DFT results

crystal & symmetry & functional & result \\
\hline
FeAlPb & I4mm, tetragonal & WC & volume of the conventional unit cell (Z = 2) 105.6 Å³ \\
Fe2CTe & Pmc2_1, orthorhombic & PET-OMat-S (machine-learned potential) & volume of the conventional unit cell 103.0 Å³; number of atoms in the cell 8 \\
Bi4W2TeO15 & C2/c, monoclinic & r²SCAN+U & volume of the conventional unit cell 1177 Å³; number of atoms in the cell 88 \\
NiAl (nickel monoaluminide) & P4/nmm, tetragonal & PET-OMat-S (machine-learned potential) & volume of the conventional unit cell 50.43 Å³; number of formula units Z 2; volume per atom 12.61 Å³ \\
CoTeBr & P21/m & rev-vdW-DF2 & volume of the conventional unit cell (6 atoms) 136.2 Å³; volume per atom 22.69 Å³ \\
Au2ZnSnSeTe3 & Cm, monoclinic & GGA-PBEsol & volume of the conventional unit cell 471.9 Å³; number of formula units Z 2 \\
BeRe2O8 & P-3m1 & r²SCAN & volume of the conventional unit cell 154.9 Å³; number of formula units Z 1; volume per atom 14.08 Å³ \\
Ge9C & R3m, rhombohedral & GGA-PBE & volume of the conventional unit cell (hexagonal axes) 652.7 Å³; number of atoms in the cell 30 \\